Calculated properties

With r2SCAN+rVV10, we obtain for CuY<sub>2</sub>CsSe<sub>4</sub> in Cmcm a volume of the conventional unit cell (32 atoms) of 860.5 Å³ and a volume per atom of 26.89 Å³. With HSE06, we obtain for LaCr2Ge2C in P4/mmm a unit cell volume of 95.89 Å³ and a number of formula units Z of 1. With PBEsol, we obtain for α-cristobalite germania in P4<sub>1</sub>2<sub>1</sub>2 a cell volume V of 178.2 Å³ and a number of atoms in the cell of 12. Calculations on C40 chromium disilicide in P6<sub>2</sub>22 with r2SCAN0 yield a cell volume (9 atoms) of 101.2 Å³. With WC, we obtain for AuFeY<sub>2</sub> in P4/mmm a volume of the unit cell of 81.87 Å³, a number of formula units Z of 1 and a volume per atom of 20.47 Å³. With r2SCAN, we obtain for orthorhombic TiY<sub>2</sub>O<sub>5</sub> a conventional cell volume of 428.5 Å³ and a number of atoms in the cell of 32. Calculations on Au<sub>4</sub>LaBa in Cmmm with r2SCAN+D3(BJ)-ATM yield a cell volume (Z = 2) of 313.0 Å³. With PBE, we obtain for BAl<sub>2</sub>AsSb<sub>2</sub> in P3m1 a volume of the unit cell (6 atoms) of 143.8 Å³. With r2SCAN, we obtain for K2W3Mo3Se6 in Pm a cell volume V of 330.0 Å³ and a number of atoms in the cell of 14. Calculations on Ir<sub>2</sub>Sr in Fd-3m with r2SCAN yield a unit cell volume (Z = 8) of 456.5 Å³. Calculations on Ru<sub>4</sub>MoTi<sub>3</sub> in Pmmm with PET-MAD-S 1.6 (machine-learned potential) yield a volume of the unit cell (8 atoms) of 117.4 Å³ and a volume per atom of 14.68 Å³. With r2SCAN+rVV10, we obtain for FePd7 in I4/mmm a conventional cell volume of 231.7 Å³ and a number of atoms in the cell of 16.